DFT results

According to r2SCAN, Rb2UB2O7 (C2/c, No. 15) has a unit cell volume (Z = 4) of 767.0 Å³. According to PBEsol, Hf2TiSiO8 (Cmm2, No. 35) has a unit cell volume of 257.1 Å³, a number of atoms in the cell of 24 and a volume per atom of 10.71 Å³. At the r2SCAN level, simple cubic Sb shows a unit cell volume (1 atom) of 29.62 Å³. At the r2SCAN+D3(BJ) level, TlGa2P3 (I-4m2, No. 119) shows a unit cell volume of 267.9 Å³ and a number of atoms in the cell of 12. According to r2SCAN, HfNi9Ge2 (P4/mmm, No. 123) has a unit cell volume (12 atoms) of 138.5 Å³ and a volume per atom of 11.54 Å³. At the GFN1-xTB (tight binding) level, GaAlP2 (P-4m2, No. 115) shows a unit cell volume of 87.65 Å³ and a number of formula units Z of 1. At the r2SCAN+rVV10 level, V2W8Mo2O35 (P-1) shows a unit cell volume (Z = 1) of 625.6 Å³. According to LAK, YZr2N3 (I4/mmm, No. 139) has a unit cell volume of 158.0 Å³ and a number of formula units Z of 2. According to PET-OMAD-S (machine-learned potential), YSnAs2 (P4/mmm, No. 123) has a unit cell volume of 96.00 Å³ and a number of formula units Z of 1. At the optB86b-vdW level, IrRhPt10 (I4/mmm, No. 139) shows a unit cell volume of 364.1 Å³, a number of formula units Z of 2 and a volume per atom of 15.17 Å³. According to PBE+U, K2Na2V2O7 (P63/mmc) has a unit cell volume of 537.7 Å³ and a number of formula units Z of 2. According to r2SCAN, Pb2MgZnTe4 (Pm, No. 6) has a unit cell volume of 304.2 Å³ and a number of atoms in the cell of 8.